DFT results

formula & space group & method & remark & magnetic moment [μB/formula unit] \\
\hline
tungsten trioxide & P2$_{1}$ & r²SCAN & - & 0.00 \\
Ge$_{4}$Hf$_{2}$ScSe$_{12}$V & P3 & r2SCAN+rVV10 & the magnetic order is undecided & 2.19 \\